Calculated properties

Within r2SCAN, rhombohedral GaIn6SbAs6 (space group R3m) is found to have a volume of the unit cell (hexagonal axes, 42 atoms) of 1200 Å³ and a volume per atom of 28.57 Å³.
triclinic NiZn3Te5 (space group P1) was studied in r2SCAN+rVV10, where its cell volume V equals 243.1 Å³ and its number of formula units Z equals 1.
cubic YEr6S8 (space group Fm-3m) was studied in r2SCAN+rVV10, where its unit-cell volume equals 1274 Å³ and its number of formula units Z equals 4.
orthorhombic Ba(ClO4)2 (barium perchlorate) (space group Fddd) was studied in r2SCAN, where its volume of the unit cell (88 atoms) equals 1369 Å³.